Calculated properties

Task: estimate the r²SCAN result for Ca$_{3}$CdO$_{4}$ (space group No. 65).
Answer: E$_{f}$ -2.7 eV/atom